DFT results

Compound  Space group  Case  Functional  Result  observed
4H-SiC  -  P = 10 GPa  HSE12s  theoretical smallest direct gap 4.480 eV  SiC (cubic, F-43m) at ambient pressure: smallest direct gap = 6.0 eV (300 K)
Cd3 Hg1 Se4  P3m1, No. 156  same cell size and shape as Cd3HgS4  PBEsol  theoretical smallest direct gap 0.243 eV  -
As4 Ca3 P2 Sr3  P-62m, No. 189  -  r²SCANh  theoretical smallest direct gap 1.807 eV  -
B2 Ga1 In1 N5 Sc1  Cm, No. 8  -  HSE06  theoretical smallest direct gap 2.682 eV  -
Cd1 K1 Na1 S4 Sn1  I-4, No. 82  -  HSE06  theoretical smallest direct gap 3.068 eV  -
Al2 Sn1 Te1  I-42d, No. 122  -  HSE12s  theoretical smallest direct gap 1.699 eV  -
AgBC4N4  P-43m  at 3 GPa  B1WC  theoretical smallest direct gap 5.825 eV  -
NaLaIn2I6  R3  -4.5% uniaxial strain along [0001], other dimensions held  PBEsol  theoretical smallest direct gap 2.401 eV  -
S3 Se1 Te2 Zr3  Cm, No. 8  -  HSE06+D3(BJ)  theoretical smallest direct gap 0.978 eV  -
C8H7ClO2Ru  P-1, No. 2  biaxially strained by +3% in the (001) plane  rVV10  theoretical smallest direct gap 2.493 eV  -
Ba2ZnMoO6  Fm-3m  -  HSE06  theoretical smallest direct gap 3.687 eV  -
Ca2 O4 Pt1  Cmmm, No. 65  -  rSCAN  theoretical smallest direct gap 2.000 eV  -
As2 Li3 Y1  P-3m1, No. 164  -  HSE06  theoretical smallest direct gap 1.780 eV; hole mass (harmonic mean over directions) 0.270 m_e; shear modulus (Hill average) 49.62 GPa; Young's modulus (Hill average) 116.2 GPa; elastic constant C11 133.5 GPa; elastic constant C12 25.68 GPa  -
Be1 Hg1 Mg2 Te6 Zn2  C2, No. 5  [100]–[010] shear strain: +2.25%  HSE06  theoretical smallest direct gap 2.039 eV  -
Cs2 I6 Li1 Y1  Fm-3m, No. 225  uniaxial [110] strain of -1%  HSE06  theoretical smallest direct gap 4.032 eV; energy relative to the unstrained cell 0.275 meV/atom; uniaxial stress, positive in tension -0.195 GPa  -
tetragonal BaO2  I4/mmm  -1.5% biaxial strain in the (110) plane  HSEsol  theoretical smallest direct gap 3.592 eV  -